Calculated properties

crystal; space group; method; result
rhombohedral potassium sodium lutetium telluride KNaLu2Te4; #166; r²SCAN+rVV10; "conventional cell volume (hexagonal axes, 24 atoms) 764.2 Å³; volume per atom 31.84 Å³"
monoclinic SiGe; #12; GFN1-xTB (tight binding); "cell volume V 553.9 Å³; number of formula units Z 12"